DFT results

We ran DFT-r2SCAN on zinc-blende TiN and found that its bulk modulus is 215 GPa. Experimentally, TiN (rock-salt, Fm-3m) has a bulk modulus of 318 GPa.
We ran r2SCAN and r2SCAN+rVV10 on orthorhombic HfSnSe₃ in Pnma and found that its electronic permittivity is 9.01, its ionic permittivity is 12.0, its refractive index is 3.00, its birefringence is 0.361, its reflectance below the gap is 0.250 and its electronic polarisability is 23.3 Å³ per formula unit.